Simulation summary

compound, symmetry, functional, result
triclinic CuWO4, -, DFT (r2SCAN), conventional cell volume 133.6 Å³; number of atoms in the cell 12; volume per atom 11.13 Å³
AgFe2Mo3O12, P-1, r2SCAN+U, cell volume V (Z = 2) 513.7 Å³; volume per atom 14.27 Å³